Computed values

At the PET-OMat-S (machine-learned potential) level, α-Rb2Te [Pnma, No. 62] shows a conventional cell volume (Z = 4) of 575.8 Å³ and a volume per atom of 47.98 Å³.
According to rSCAN, WN [P6_3/mmc, No. 194] has a conventional cell volume of 80.02 Å³ and a number of formula units Z of 4.
At the AM05 level, LiKSe [P4/nmm, No. 129] shows a conventional cell volume (6 atoms) of 146.3 Å³ and a volume per atom of 24.38 Å³.
According to DFT-r2SCAN, Al4Hf5 [P6_3/mcm, No. 193] has a conventional cell volume (18 atoms) of 343.9 Å³.
At the DFT-HSE06 level, Zr2HfO6 [P4_2/mnm, No. 136] shows a conventional cell volume (Z = 2) of 228.6 Å³.
At the r2SCAN+rVV10 level, Rb3Au3Sb2 [R-3m] shows a conventional cell volume (hexagonal axes, 24 atoms) of 774.0 Å³.
According to DFT-PBEsol, CuGeTe [Pmn2_1, No. 31] has a conventional cell volume of 122.9 Å³ and a number of formula units Z of 2.
According to HSE12s, ordered Cd0.75Zn0.25Pt [I4/mmm, No. 139] has a conventional cell volume (16 atoms) of 261.9 Å³.
At the DFT-HSE06 level, VLaI5O16 [P2_1/c, No. 14] shows a conventional cell volume (Z = 4) of 1446 Å³.
At the rev-vdW-DF2 level, ordered Hf0.5Zr0.5S2 [C2/m, No. 12] shows a conventional cell volume (12 atoms) of 274.8 Å³.
According to PBE+D3(BJ), CsPbClBr2 [P4/mmm] has a conventional cell volume (10 atoms) of 398.2 Å³.
At the PET-OMAD-S+D3(BJ) (machine-learned potential) level, InGeS3 [P-31m, No. 162] shows a conventional cell volume (10 atoms) of 207.5 Å³ and a volume per atom of 20.75 Å³.